Calculated properties

With r²SCAN+U+rVV10, we obtain for MnICl3 (space group P21/c) an energy above hull of 94 meV/atom, a states at Fermi level of 0.28 per eV per atom, an unenhanced Sommerfeld coefficient of 3.30 mJ/(mol K²), a density of 3.50 g/cm³ and a formation energy with spin-orbit coupling of -0.974 eV/atom.